DFT results

When Ge₂BiInTe₅ (space group No. 8) is calculated with rev-vdW-DF2, the E_form is -0.14 eV per atom.

We ran PBEsol+DMFT on hexagonal Fe₃Sn (+2.4% biaxial strain in (0001), no Poisson relaxation) and found that its maximum dynamically screened moment of a d shell in the paramagnetic state is 2.022 Bohr magnetons and its largest unscreened (instantaneous) d-shell local moment is 2.457 Bohr magnetons.

We ran r²SCAN on Hf₃O₃N₂ (space group No. 63) (T/K = 600) and found that its κ_L is 7.3 W/(m·K), its κ_lat without phonon-isotope scattering is 7.3 W/(m·K), its κ_L at 100 nm grain size is 4.7 W/(m·K), its lattice thermal diffusivity is 2.7 mm²/s, its volumetric heat capacity at constant volume is 2.73 MJ/(m³ K) and its heat-capacity-weighted anharmonic linewidth-to-frequency ratio in percent is 3.3.

We ran r2SCAN+rVV10 on Sn₂Bi (space group No. 69) and found that its computed VBM–CBM gap is 0.00 eV.